amorphous Al3NO3, substitutional hydrogen impurity at the oxygen site (HO), mean over sites | hybrid DFT (HSE06) (remark: this method failed its lab check in oxides; a learned potential made the glass) | Anderson effective correlation energy U for the 0 charge state -0.74 eV
amorphous InGaZnO4, substitutional tellurium impurity at the gallium site (TeGa), mean over sites | hybrid DFT (HSE06) (remark: this method failed its lab check; a learned potential made the glass; only 3 of 6 sites gave a value) | Anderson effective correlation energy U for the +1 charge state 2.67 eV